DFT results

Calculations on CoAlSi in F-43m with PBE yield a unit cell volume of 166.2 Å³, a number of formula units Z of 4 and a volume per atom of 13.85 Å³.
Calculations on BaVNiAs2 in P4/nmm, No. 129 with r2SCAN yield a unit cell volume (10 atoms) of 211.4 Å³.
Calculations on TaW2Mo5 in I4/mmm, No. 139 with PET-OMat-S (machine-learned potential) yield a unit cell volume of 258.3 Å³ and a number of formula units Z of 2.
With r2SCAN, we obtain for CaFe2Co2 in I4/mmm, No. 139 a unit cell volume of 154.4 Å³ and a number of formula units Z of 2.
With r2SCAN, we obtain for TiIrMgAl in F-43m, No. 216 a unit cell volume (16 atoms) of 240.1 Å³.
With PBEsol, we obtain for Ni2AgCuAl6 in P3m1, No. 156 a unit cell volume of 146.7 Å³ and a number of formula units Z of 1.
With r2SCAN+U, we obtain for Li2AlBO4 in I-4, No. 82 a unit cell volume of 137.8 Å³, a number of atoms in the cell of 16 and a volume per atom of 8.610 Å³.
With MACE-MPA-0 (machine-learned potential), we obtain for Bi2O2Se in I4/mmm, No. 139 a unit cell volume (Z = 2) of 190.6 Å³.
Calculations on NiAgPd2In2 in P3m1 with PET-OMat-S (machine-learned potential) yield a unit cell volume (6 atoms) of 100.3 Å³.
Calculations on KLi2CrF6 in P-31m with r2SCAN+U yield a unit cell volume (Z = 1) of 143.9 Å³.
Calculations on TaCd7Sn8Sb8As8 in P1, No. 1 with r2SCAN+rVV10 yield a unit cell volume (32 atoms) of 993.3 Å³.
With r2SCAN, we obtain for Ca2SiTe4 in P2_1/m, No. 11 a unit cell volume (Z = 2) of 454.5 Å³.
With PBEsol, we obtain for CsKCd2As2 in P3m1, No. 156 a unit cell volume of 208.4 Å³, a number of formula units Z of 1 and a volume per atom of 34.73 Å³.
Calculations on HoEu2Rh2Ge3 in Cmcm, No. 63 with PBE+U yield a unit cell volume (32 atoms) of 717.1 Å³.
Calculations on CaZn2P2 in P-3m1, No. 164 with rVV10 yield a unit cell volume (Z = 1) of 97.50 Å³.
Calculations on YAlF6 in Fm-3m with r2SCAN+rVV10 yield a unit cell volume (Z = 4) of 499.2 Å³.
Calculations on Nb7V in I4/mmm with r2SCAN yield a unit cell volume of 281.8 Å³ and a number of atoms in the cell of 16.
Calculations on Pb3Sn3Se4Te2 in C2/m, No. 12 with r2SCAN yield a unit cell volume (24 atoms) of 724.8 Å³.
Calculations on Nb3Au5 in Im-3m with PET-OMAD-S (machine-learned potential) yield a unit cell volume of 277.9 Å³, a number of atoms in the cell of 16 and a volume per atom of 17.37 Å³.
With rev-vdW-DF2, we obtain for NbN in Fm-3m a unit cell volume (8 atoms) of 85.46 Å³ and a volume per atom of 10.68 Å³.
Calculations on In4NPAs2 in R3m with PET-MAD-S 1.6 (machine-learned potential) yield a unit cell volume (hexagonal axes, Z = 3) of 581.4 Å³ and a volume per atom of 24.22 Å³.
Calculations on ZrTiN2 in R-3m with PET-OMAD-S (machine-learned potential) yield a unit cell volume (hexagonal axes) of 126.5 Å³ and a number of formula units Z of 3.
With r2SCAN+rVV10, we obtain for SnSe in I4mm, No. 107 a unit cell volume (4 atoms) of 107.9 Å³.
Calculations on PdSi in F-43m, No. 216 with PET-OMAD-S (machine-learned potential) yield a unit cell volume of 156.0 Å³ and a number of formula units Z of 4.
Calculations on Rb2Al2Se3S in P1, No. 1 with r2SCAN yield a unit cell volume of 249.5 Å³ and a number of formula units Z of 1.
With r2SCAN+U, we obtain for double perovskite Ca2MnReO6 a unit cell volume (Z = 2) of 237.8 Å³.
Calculations on Al2SnO5 in Pnnm with r2SCAN+rVV10 yield a unit cell volume of 393.3 Å³ and a number of formula units Z of 4.
Calculations on NaLiZnO2 in P3m1, No. 156 with WC yield a unit cell volume (Z = 1) of 54.15 Å³.
Calculations on La2O3 in Pnma, No. 62 with PBEsol yield a unit cell volume (Z = 4) of 308.9 Å³ and a volume per atom of 15.45 Å³.
With rev-vdW-DF2, we obtain for B2 WMo a unit cell volume of 31.39 Å³ and a number of formula units Z of 1.
Calculations on ZrWN2 in P-6m2, No. 187 with PBEsol yield a unit cell volume of 43.65 Å³ and a number of formula units Z of 1.
Calculations on Cd2Zn3S3Se2 in R3m, No. 160 with Stillinger-Weber (force field) yield a unit cell volume (hexagonal axes) of 682.9 Å³ and a number of formula units Z of 3.